Calculated properties

CsCO3 (R-3c)
functional: GGA-PBEsol
cell volume V (hexagonal axes, Z = 6): 695.2 Å³
volume per atom: 23.17 Å³